Calculated properties

Ca₃Ti₂O₇ (I4/mmm) / HSE06 / unit cell volume (24 atoms): 286.9 Å³ / volume per atom: 11.95 Å³
NaY₂FeO₆ (R3̄) / SevenNet-l3i5 (machine-learned potential) / volume of the conventional unit cell (hexagonal axes, 30 atoms): 374.4 Å³
Cs₂NiSe₄ (C2/m) / r²SCAN+rVV10 / volume of the unit cell: 446.6 Å³ / number of atoms in the cell: 14
BaPdZn (P63/mmc) / r²SCAN / unit cell volume: 159.8 Å³ / number of atoms in the cell: 6 / volume per atom: 26.63 Å³
Ba8MgZn15O24 (Fmm2) / r²SCANh / unit cell volume: 2532 Å³ / number of atoms in the cell: 192 / volume per atom: 13.19 Å³
apatite-type Ba₅Mn₃O₁₂Cl / r²SCAN+U / volume of the conventional unit cell (Z = 2): 740.9 Å³ / volume per atom: 17.64 Å³
defect chalcopyrite ZnAl₂Te₄ / r²SCAN / unit cell volume (Z = 2): 434.4 Å³ / volume per atom: 31.03 Å³
AlPSe₄ (I4̄) / r²SCAN / volume of the unit cell (12 atoms): 321.0 Å³
CoNiAs (Amm2) / r²SCAN / conventional cell volume: 219.6 Å³ / number of formula units Z: 6
TaNb₂VC₂ (Cm) / PET-OMAD-S (machine-learned potential) / unit-cell volume: 156.1 Å³ / number of atoms in the cell: 12
Ta₂Nb₁₀SnC₄P₇ (P6̄m2) / r²SCAN / unit-cell volume (24 atoms): 354.7 Å³
Ba₃Te₂O₉ (P6₃/mmc) / r²SCAN / unit cell volume: 429.2 Å³ / number of atoms in the cell: 28
Y3NbO7 (Cmcm) / PBEsol / conventional cell volume (44 atoms): 568.5 Å³
AgBaAs (P6̄m2) / SevenNet-0 (machine-learned potential) / volume of the unit cell (Z = 1): 86.97 Å³
diamond cubic Si (Fd-3m) / LDA / volume of the conventional unit cell: 157.6 Å³ / number of atoms in the cell: 8
CsCaBi (P6̄2m) / HSEsol / unit cell volume (Z = 3): 374.8 Å³
RuTiCN (Amm2) / HSE06 / cell volume (16 atoms): 155.6 Å³
α-PbO2-type GeO2 (Pbcn) / r²SCAN+rVV10 / volume of the conventional unit cell: 108.8 Å³ / number of formula units Z: 4
Ti3Pt4 (I4/mmm) / HSE06 / unit-cell volume: 221.6 Å³ / number of atoms in the cell: 14
GaAlBP3 (P3m1) / LDA / cell volume: 102.7 Å³ / number of formula units Z: 1
NiSi (Pmmn) / BEEF-vdW / volume of the conventional unit cell (4 atoms): 46.88 Å³
Hf₆SbTe (C2) / r²SCAN / conventional cell volume (Z = 4): 707.2 Å³
Sn2Ge2SSe3 (Cm) / SevenNet-l3i5 (machine-learned potential) / cell volume: 407.7 Å³ / number of formula units Z: 2
beta-PbF₂ / vdW-DF-C09 / conventional cell volume: 202.9 Å³ / number of formula units Z: 4 / volume per atom: 16.91 Å³